Simulation summary

## Gd2MoTiO7 (space group I41/a, tetragonal), substitutionally disordered alloy
r2SCAN+U results
formation energy: -3.26 eV/atom

## Rb2CdZn2O4 (space group C2/m, monoclinic)
DFT-LDA results
remark: doubtful: it includes the strain energy of another functional's geometry
formation energy: -1.50 eV/atom

## Ru3GaGe2 (space group P-3m1, trigonal)
DFT (r2SCAN) results
formation energy: -0.29 eV/atom

## TiGeMoO6 (space group Pna21, orthorhombic)
r2SCAN+U results
formation energy: -2.39 eV/atom

## Mg2Mo4NiRh5 (space group I4/mmm, tetragonal)
DFT (PBEsol) results
formation energy: -0.22 eV/atom

## Y6As4PBi (space group C2/m, monoclinic)
PET-OMAD-S (machine-learned potential) results
formation energy: -1.48 eV/atom

## Cu2In2SnSb (space group R3m, rhombohedral)
MS-B86bl results
formation energy: -0.02 eV/atom

## CoNiAlSi2 (space group Pm)
DFT-LDA results
remark: doubtful: it includes the strain energy of another functional's geometry
formation energy: -0.62 eV/atom

## Sc3As2 (space group R-3m, rhombohedral)
optB88-vdW results
formation energy: -1.03 eV/atom

## olivine MgFeSiO4
r2SCAN+U results
formation energy: -2.68 eV/atom

## MgNiIrSn (space group F-43m, cubic)
DFT (r2SCAN) results
formation energy: -0.28 eV/atom

## Ca5AgCl12 (space group C2/m, monoclinic)
r2SCAN+rVV10 results
formation energy: -2.39 eV/atom